First-principles data

formula & functional & result \\
\hline
P-3m1 Ni2In3(01-11) on F-43m TmNiSb(110) & r2SCAN+rVV10 & shortest distance across the interface 2.61 angstrom; interfacial dipole shift 0.63 eV \\
P63/mmc Zr(10-10) on Pmn21 Cu2HgSiSe4(110) & r2SCAN+rVV10 & shortest distance across the interface 2.61 angstrom; interfacial dipole shift -0.319 eV \\
Im-3m W(100) on Fm-3m NaF(100) & r2SCAN+rVV10 & shortest distance across the interface 2.34 angstrom; interfacial dipole shift 3.30 eV \\
trigonal AgScSe$_{2}$ (10$\bar{1}$2)/hexagonal LiO (10$\bar{1}$0) stack & r2SCAN+rVV10 & shortest distance across the interface 2.08 angstrom \\
MAX-phase Ti$_{2}$AlN (0001)/tetragonal ZrO$_{2}$ (001) stack & r2SCAN+rVV10 & shortest distance across the interface 2.05 angstrom; interfacial dipole shift 1.02 eV \\
cubic CoSi (111)/α-GaGeTe (0001) stack & r2SCAN+rVV10 & shortest distance across the interface 2.51 angstrom; interfacial dipole shift 0.792 eV \\
cubic LuMg (110)/cubic Rb$_{2}$O (111) stack & r2SCAN+rVV10 & shortest distance across the interface 3.79 angstrom; interfacial dipole shift 2.26 eV \\
L10 MnPt (110)/hexagonal ZnS (10$\bar{1}$0) [4H polytype] stack & r2SCAN+rVV10 & shortest distance across the interface 2.48 angstrom; interfacial dipole shift -0.44 eV \\